Simulation summary

According to r2SCAN meta-GGA, Pd3Ba2As3 [Immm, #71] has an absorption cross section per particle volume (C_abs/V) for a small sphere immersed in water, 400 to 700 nm of 20 μm²/μm³ and an absorption cross section per particle volume (C_abs/V) for a small sphere immersed in water, 700 to 1350 nm of 8.3 μm²/μm³.
According to r2SCAN meta-GGA, rock-salt GaTe has an absorption cross section per particle volume (C_abs/V) for a small sphere immersed in water, 400 to 700 nm of 14 μm²/μm³ and an absorption cross section per particle volume (C_abs/V) for a small sphere immersed in water, 700 to 1350 nm of 9.9 μm²/μm³.
According to r2SCAN meta-GGA, MgRuSn [P4/nmm] has an absorption cross section per particle volume (C_abs/V) for a small sphere immersed in water, 400 to 700 nm of 17 μm²/μm³ and an absorption cross section per particle volume (C_abs/V) for a small sphere immersed in water, 700 to 1350 nm of 4.6 μm²/μm³.
At the r2SCAN+rVV10 level, Ba4Se2IBr [P2/m, #10] shows an absorption cross section per particle volume (C_abs/V) for a small sphere immersed in water, 400 to 700 nm of 5.6 μm²/μm³ and an absorption cross section per particle volume (C_abs/V) for a small sphere immersed in water, 700 to 1350 nm of 42 μm²/μm³.
According to r2SCAN meta-GGA, Al2AuNiLa [P4/nmm, #129] has an absorption cross section per particle volume (C_abs/V) for a small sphere immersed in water, 400 to 700 nm of 22 μm²/μm³ and an absorption cross section per particle volume (C_abs/V) for a small sphere immersed in water, 700 to 1350 nm of 6.5 μm²/μm³.
At the r2SCAN meta-GGA level, BaAuGe2 [Cmcm] shows an absorption cross section per particle volume (C_abs/V) for a small sphere immersed in water, 400 to 700 nm of 16 μm²/μm³ and an absorption cross section per particle volume (C_abs/V) for a small sphere immersed in water, 700 to 1350 nm of 5.3 μm²/μm³.
At the r2SCAN meta-GGA level, AgCuLa [C2/m, #12] shows an absorption cross section per particle volume (C_abs/V) for a small sphere immersed in water, 400 to 700 nm of 24 μm²/μm³ and an absorption cross section per particle volume (C_abs/V) for a small sphere immersed in water, 700 to 1350 nm of 5.9 μm²/μm³.
At the r2SCAN meta-GGA level, Ir2CeSi [I4_1/amd, #141] shows an absorption cross section per particle volume (C_abs/V) for a small sphere immersed in water, 400 to 700 nm of 12 μm²/μm³ and an absorption cross section per particle volume (C_abs/V) for a small sphere immersed in water, 700 to 1350 nm of 3.9 μm²/μm³.
According to r2SCAN meta-GGA, La2Rh4In3 [Cmce] has an absorption cross section per particle volume (C_abs/V) for a small sphere immersed in water, 400 to 700 nm of 16 μm²/μm³ and an absorption cross section per particle volume (C_abs/V) for a small sphere immersed in water, 700 to 1350 nm of 5.3 μm²/μm³.
According to r2SCAN meta-GGA, Fe3ZrGe2 [P6_3/mmc, #194] has an absorption cross section per particle volume (C_abs/V) for a small sphere immersed in water, 400 to 700 nm of 17 μm²/μm³ and an absorption cross section per particle volume (C_abs/V) for a small sphere immersed in water, 700 to 1350 nm of 4.8 μm²/μm³.
At the r2SCAN meta-GGA level, NiPtZnIn [F-43m] shows an absorption cross section per particle volume (C_abs/V) for a small sphere immersed in water, 400 to 700 nm of 22 μm²/μm³ and an absorption cross section per particle volume (C_abs/V) for a small sphere immersed in water, 700 to 1350 nm of 7.4 μm²/μm³.
According to r2SCAN+rVV10, RuSe [P4/nmm, #129] has an absorption cross section per particle volume (C_abs/V) for a small sphere immersed in water, 400 to 700 nm of 11 μm²/μm³ and an absorption cross section per particle volume (C_abs/V) for a small sphere immersed in water, 700 to 1350 nm of 3.7 μm²/μm³.
At the r2SCAN meta-GGA level, Al8Ag3La3 [Immm, #71] shows an absorption cross section per particle volume (C_abs/V) for a small sphere immersed in water, 400 to 700 nm of 12 μm²/μm³ and an absorption cross section per particle volume (C_abs/V) for a small sphere immersed in water, 700 to 1350 nm of 3.7 μm²/μm³.
According to r2SCAN meta-GGA, Co4Fe3Mn [P4/mmm, #123] has an absorption cross section per particle volume (C_abs/V) for a small sphere immersed in water, 400 to 700 nm of 12 μm²/μm³ and an absorption cross section per particle volume (C_abs/V) for a small sphere immersed in water, 700 to 1350 nm of 5.2 μm²/μm³.
According to r2SCAN meta-GGA, ZnRh3La4 [Pmm2, #25] has an absorption cross section per particle volume (C_abs/V) for a small sphere immersed in water, 400 to 700 nm of 14 μm²/μm³ and an absorption cross section per particle volume (C_abs/V) for a small sphere immersed in water, 700 to 1350 nm of 5.4 μm²/μm³.
According to r2SCAN meta-GGA, Hf4As3P [P-3m1, #164] has an absorption cross section per particle volume (C_abs/V) for a small sphere immersed in water, 400 to 700 nm of 17 μm²/μm³ and an absorption cross section per particle volume (C_abs/V) for a small sphere immersed in water, 700 to 1350 nm of 5.2 μm²/μm³.